* Sr2CoZnO2Se2 (P3m1): LDA (remark: not the ground state) net magnetic moment μ 0.36 Bohr magnetons per atom
* manganese iron gallium oxide MnFeGaO4 (Imma): HSE06 net magnetic moment μ 0.00 Bohr magnetons per atom [measured: MnFeGaO4 (spinel, Fd-3m): saturation moment per atom 0.119 μB (quenched)]
* Mn3Pd7Cu2 (Fmmm): r2SCAN net magnetic moment μ 0.00 Bohr magnetons per atom
* intermetallic VPd2Al (Fm-3m), at the lattice parameters of VNi2Al: AM05 net magnetic moment μ 0.00 Bohr magnetons per atom